First-principles data

Task: estimate the DFT-HSE06 result for Y2Ni2AlGa3 (Cm).
Answer: unit cell volume (16 atoms) 277.0 Å³ and volume per atom 17.31 Å³

Task: estimate the DFT-r2SCAN result for Sc5GeS4 (I4/m).
Answer: unit cell volume 367.4 Å³, number of formula units Z 2 and volume per atom 18.37 Å³

Q: What does DFT-r2SCAN give for RbYH4 (R-3m)?
A: The unit cell volume (hexagonal axes) is 302.0 Å³, the number of formula units Z is 3 and the volume per atom is 16.78 Å³.

Task: estimate the DFT-r2SCAN result for Au2GaAl2 (Cmc2_1).
Answer: unit cell volume 357.1 Å³ and number of atoms in the cell 20

Q: What does PET-MAD-S 1.6 (machine-learned potential) give for In4Hf2WO12 (P1)?
A: The volume of the unit cell (Z = 1) is 228.8 Å³.

Q: What does DFT-r2SCAN give for fluorite-type CoSi2 (Fm-3m)?
A: The conventional cell volume (Z = 4) is 150.1 Å³.

Q: What does r²SCAN+rVV10 give for K3OsN3 (C2/m)?
A: The cell volume is 526.4 Å³ and the number of atoms in the cell is 28.

Task: estimate the SevenNet-l3i5 (machine-learned potential) result for Sr2TiMnO6 (P4/mmm) (remark: not the ground state).
Answer: unit cell volume 119.7 Å³ and number of atoms in the cell 10

Q: What does DFT-r2SCAN give for Pt3Au2Hg2Cd4 (Cmmm)?
A: The volume of the conventional unit cell (22 atoms) is 405.0 Å³.

Task: estimate the PET-OMat-S (machine-learned potential) result for CaMgCo2Al8 (Cmmm).
Answer: cell volume V 429.9 Å³ and number of formula units Z 2

Task: estimate the DFT-r2SCAN result for Ga3NPAs (Imm2).
Answer: unit-cell volume (Z = 2) 211.9 Å³

Task: estimate the HSE06+D3(BJ) result for Bi2Se2BrCl (Pm).
Answer: unit-cell volume 176.2 Å³ and number of formula units Z 1

Task: estimate the optB88-vdW result for CrTa4ZrB6 (P2/m).
Answer: unit cell volume 144.6 Å³ and number of atoms in the cell 12

Q: What does DFT-PBEsol give for ZrTi4N5 (Immm)?
A: The volume of the conventional unit cell is 197.1 Å³ and the number of formula units Z is 2.

Task: estimate the r²SCAN+rVV10 result for In2Se3 (C2).
Answer: cell volume V (Z = 2) 260.2 Å³ and volume per atom 26.02 Å³

Task: estimate the DFT-HSE06 result for V2W (C2/m).
Answer: unit cell volume 84.03 Å³ and number of formula units Z 2